PbCdO3 (space group Pnma) by DFT (r2SCAN) => hole effective mass along [001] 4.1 m_e, a-axis hole effective mass 4.5 m_e, hole effective mass along [010] 5.9 m_e
orthorhombic ZnCoPu$_{2}$O$_{8}$ (space group Cmmm, no. 65) by r2SCAN+U => hole effective mass along [001] 2.1 m_e, hole effective mass along [010] 4.0 m_e
Bi2CdZrO6 (space group R3) by DFT (r2SCAN) => hole effective mass in the ab plane 2.0 m_e, hole effective mass along [001] 16 m_e
triclinic C$_{13}$H$_{15}$NO$_{2}$ (space group P$\bar{1}$, no. 2) by r2SCAN+rVV10 => hole effective mass at 21° from the b axis 9.8 m_e, hole effective mass at 3° from [1$\bar{1}$1] 25 m_e
Y2OTe2 (space group Ibam) by r2SCAN+rVV10 => hole effective mass along [001] 0.23 m_e, hole effective mass along [010] 0.46 m_e, a-axis hole effective mass 0.65 m_e
Rb2TlF3 (space group C2/m) by DFT (r2SCAN) => m$_{h}$* (4° from a) 2.8 m_e, hole effective mass along [010] 3.2 m_e, hole effective mass at 4° from the normal to the ab plane 28 m_e
Cs2CdFe3F12 (space group C2/m) by r2SCAN+U => a-axis hole effective mass 13 m_e, hole effective mass along [010] 37 m_e
Fr3GaO3 (space group C2/m) by r2SCAN+rVV10 => hole effective mass at 12° from the normal to the ab plane 9.6 m_e, hole effective mass along [010] 15 m_e, m$_{h}$* (12° from a) 19 m_e